When TiSnSe4 [I-4m2, no. 119] is calculated with GGA-PBEsol, the unit-cell volume (Z = 2) is 329.6 Å³.
We ran HSE on Mg2Y3Zn [P-3m1, no. 164] and found that its unit-cell volume is 156.7 Å³ and its number of formula units Z is 1.
We ran r2SCAN+rVV10 on hauerite (MnS2) [Pa-3] and found that its unit-cell volume is 218.6 Å³, its number of atoms in the cell is 12 and its volume per atom is 18.22 Å³.
We ran HSE on Ruddlesden-Popper Sr3Fe2O6 [I4/mmm] and found that its unit-cell volume is 302.9 Å³, its number of formula units Z is 2 and its volume per atom is 13.77 Å³.
We ran DFT-LDA on CaCeCoO4 [Aem2] and found that its unit-cell volume is 316.0 Å³ and its number of atoms in the cell is 28.
When RuAl2 [I4/mmm, no. 139] is calculated with r²SCAN, the unit-cell volume (Z = 2) is 82.32 Å³ and the volume per atom is 13.72 Å³.
When WAlO4 [P-3m1, no. 164] is calculated with HSE, the unit-cell volume is 187.1 Å³ and the number of atoms in the cell is 12.
When KZr2PbO6 [C2/c, no. 15] is calculated with r²SCAN, the unit-cell volume is 709.6 Å³ and the number of formula units Z is 4.
When SrTeF6 [C2/m, no. 12] is calculated with r²SCAN, the unit-cell volume is 345.2 Å³, the number of formula units Z is 2 and the volume per atom is 21.57 Å³.
When Cd3BeSe4 [Cmmm, no. 65] is calculated with GGA-PBEsol, the unit-cell volume is 336.0 Å³, the number of formula units Z is 2 and the volume per atom is 21.00 Å³.
When TaHfC2 [P-6m2, no. 187] is calculated with GGA-PBE, the unit-cell volume (4 atoms) is 55.72 Å³.
We ran PET-MAD-S 1.6 (machine-learned potential) on Ga3BP4 [R3m, no. 160] and found that its unit-cell volume (hexagonal axes, Z = 3) is 431.6 Å³ and its volume per atom is 17.98 Å³.
We ran DFT-LDA on MgZnK2F6 [Fm-3m, no. 225] and found that its unit-cell volume is 487.4 Å³ and its number of formula units Z is 4.
We ran r²SCAN on Ti3NbN4 [P63/mmc, no. 194] and found that its unit-cell volume is 156.5 Å³, its number of atoms in the cell is 16 and its volume per atom is 9.780 Å³.
When KAuTe [P63/mmc, no. 194] is calculated with PET-OMAD-S (machine-learned potential), the unit-cell volume (6 atoms) is 184.5 Å³ and the volume per atom is 30.76 Å³.
When Ba3Sr3S2Se4 [Cm, no. 8] is calculated with GGA-PBEsol, the unit-cell volume is 752.3 Å³ and the number of formula units Z is 2.
We ran PET-OMat-S (machine-learned potential) on BaSrZr2O6 [P4/mmm, no. 123] and found that its unit-cell volume is 148.6 Å³ and its number of formula units Z is 1.
When In3AlAs2Sb2 [P-4m2, no. 115] is calculated with r²SCAN, the unit-cell volume is 240.3 Å³ and the number of atoms in the cell is 8.
When LaAu2ZnAl2 [P-3m1, no. 164] is calculated with r²SCAN, the unit-cell volume (Z = 1) is 120.8 Å³ and the volume per atom is 20.14 Å³.
When Ag9Li [P4/m, no. 83] is calculated with r²SCAN, the unit-cell volume is 170.2 Å³ and the number of formula units Z is 1.
We ran MACE-MPA-0 (machine-learned potential) on stannite Cu2HgSnTe4 and found that its unit-cell volume is 500.4 Å³ and its number of formula units Z is 2.
We ran r²SCAN on Ho2CrO6 [C2/c, no. 15] and found that its unit-cell volume (Z = 4) is 432.0 Å³.
We ran GGA-PBEsol on AgCo2Al3 [P4/mmm, no. 123] and found that its unit-cell volume (6 atoms) is 76.88 Å³.
We ran r²SCAN on In2Ga3P4Sb [R3m, no. 160] and found that its unit-cell volume (hexagonal axes, 30 atoms) is 723.6 Å³ and its volume per atom is 24.12 Å³.
When SnTaAsO6 [P312, no. 149] is calculated with MACE-MPA-0 (machine-learned potential), the unit-cell volume (9 atoms) is 111.4 Å³.
We ran r²SCAN on Y2MnS4 [Cmc21, no. 36] and found that its unit-cell volume is 604.0 Å³ and its number of formula units Z is 4.
We ran r2SCAN+rVV10 on Ni2ZrGe2 [P4/nmm] and found that its unit-cell volume (Z = 2) is 144.6 Å³ and its volume per atom is 14.46 Å³.
When Y6Ru5Rh [Cmmm, no. 65] is calculated with r²SCAN, the unit-cell volume (Z = 2) is 469.4 Å³.
When TlFeO2Br2 [Pmm2] is calculated with r2SCAN+U+rVV10, the unit-cell volume (Z = 1) is 121.1 Å³ and the volume per atom is 20.18 Å³.
We ran PET-OMAD-S (machine-learned potential) on TiPtPd2Si4 [Pm, no. 6] and found that its unit-cell volume (8 atoms) is 118.8 Å³.
We ran r²SCAN on CsTaO3 [Pm-3m] and found that its unit-cell volume is 69.45 Å³, its number of atoms in the cell is 5 and its volume per atom is 13.89 Å³.
When KTlS [P21/m, no. 11] is calculated with PET-OMat-S+D3(BJ) (machine-learned potential), the unit-cell volume is 185.5 Å³ and the number of atoms in the cell is 6.